First-principles data

PET-MAD-S 1.6+D3(BJ) (machine-learned potential) predicts that Au1 Bi1 Cl4 (No. 65) has a unit cell volume of 346.0 Å³ and a number of atoms in the cell of 12.

r²SCAN gives Ti4Au2Zn5 (P2/m) a unit cell volume of 176.3 Å³ and a number of atoms in the cell of 11.

GGA-PBE predicts that Al4 Cu1 Ni3 (No. 229) has a unit cell volume (Z = 2) of 197.9 Å³.

EAM (force field) gives Ag1 Cu1 Pd1 (No. 156) a unit cell volume (Z = 1) of 44.29 Å³.

GGA-PBEsol predicts that V2MoCr (Fm-3m) has a unit cell volume (Z = 4) of 207.8 Å³.

r²SCAN gives α-VIr a unit cell volume of 108.7 Å³ and a number of atoms in the cell of 8.

PET-OMat-S (machine-learned potential) gives Mn3 Sn2 (No. 62) a unit cell volume (Z = 4) of 346.1 Å³.

LAK gives Ca3 In1 O1 (No. 221) a unit cell volume (5 atoms) of 118.4 Å³.

r²SCAN gives α-BiB₃O₆ (No. 5) a unit cell volume of 227.0 Å³ and a number of atoms in the cell of 20.

HSE gives F1 K2 O2 Rh1 (No. 164) a unit cell volume of 83.07 Å³ and a number of formula units Z of 1.

WC gives Ca2 Mg1 N1 Sb1 (No. 123) a unit cell volume (Z = 1) of 101.6 Å³ and a volume per atom of 20.32 Å³.

r²SCAN gives Pt2Mo-type MoNi2 (Immm) a unit cell volume (Z = 2) of 72.08 Å³.

r²SCAN predicts that Fe3 Si2 Y1 (No. 191) has a unit cell volume of 86.10 Å³ and a number of formula units Z of 1.

r²SCAN predicts that Ni1 S1 (No. 84) has a unit cell volume of 230.9 Å³ and a number of formula units Z of 8.

r²SCAN+rVV10 predicts that S6 V2 W1 (No. 148) has a unit cell volume (hexagonal axes, Z = 3) of 471.7 Å³.

PET-OMAD-S (machine-learned potential) gives CuAu-ordered GaAlAs2 (P-4m2) a unit cell volume of 91.35 Å³ and a number of formula units Z of 1.

LAK gives F3 In1 (No. 167) a unit cell volume (hexagonal axes) of 346.3 Å³ and a number of atoms in the cell of 24.

r²SCAN gives Al1 Cs3 F6 (No. 225) a unit cell volume (40 atoms) of 793.7 Å³.

r²SCAN predicts that Co1 Hf1 Si1 (No. 62) has a unit cell volume of 170.6 Å³ and a number of atoms in the cell of 12.

r²SCAN+U predicts that F4 In1 Ti1 (No. 62) has a unit cell volume of 379.0 Å³, a number of atoms in the cell of 24 and a volume per atom of 15.79 Å³.

HSE predicts that TiTa2W3N6 (P3m1) has a unit cell volume (Z = 1) of 122.1 Å³ and a volume per atom of 10.17 Å³.

vdW-DF3-opt2 gives hexagonal Laves phase TaFe₂ a unit cell volume of 150.2 Å³, a number of formula units Z of 4 and a volume per atom of 12.52 Å³.

r²SCAN predicts that ordered MnCoGe₀.₂₅Si₀.₇₅ (No. 6) has a unit cell volume (12 atoms) of 147.0 Å³ and a volume per atom of 12.25 Å³.

GGA-PBEsol predicts that S1 Se2 Sn4 Te1 (No. 123) has a unit cell volume of 215.8 Å³ and a number of formula units Z of 1.